First-principles data

Q: What does DFT-HSE06 give for LiCaTiH6 (F-43m) (remark: another spin order may be lower)?
A: The net moment per formula unit is 1.00 μB.

Q: What does rMS-RPBEl give for Al₄Co₈Nb₃Hf (Pm3̄m, No. 221) (remark: another spin order may be lower)?
A: The net moment per formula unit is 7.00 μB.

Task: estimate the DFT-r2SCAN result for InAsO4 (Pbcn).
Answer: net moment per formula unit 0.00 μB

Task: estimate the r2SCAN+rVV10 result for GdI3·9H2O (Pmmn).
Answer: net moment per formula unit 7.00 μB

Q: What does DFT-PBEsol give for MnRhZn6 (Fm-3m) (remark: other calculations of this phase find no net moment)?
A: The net moment per formula unit is 2.52 μB.

Task: estimate the DFT-r2SCAN result for ZnCu₂O₄ (R3m, No. 160).
Answer: net moment per formula unit 0.00 μB

Q: What does r2SCAN+U give for Ni₂O₃ (nickelic oxide) (R3̄, No. 148)?
A: The net moment per formula unit is 2.0 μB.

Q: What does r2SCAN+U+rVV10 give for ReFeO₅ (P4/n, No. 85)?
A: The net moment per formula unit is 0.00 μB.

Task: estimate the r2SCANh result for PbCd₁₅Ge₈Si₈P₃₂ (P1, No. 1).
Answer: net moment per formula unit 0.00 μB

Q: What does DFT-r2SCAN give for Zr₂PbO₆ (P2₁/c, No. 14)?
A: The net moment per formula unit is 0.00 μB.

Task: estimate the DFT-HSE06 result for BiLaO₃ (R3c, No. 161).
Answer: net moment per formula unit 0.00 μB

Q: What does SCAN give for FeNbO₄ (ferric niobate) (Cmmm, No. 65) (remark: not the ground state)?
A: The net moment per formula unit is 5.00 μB.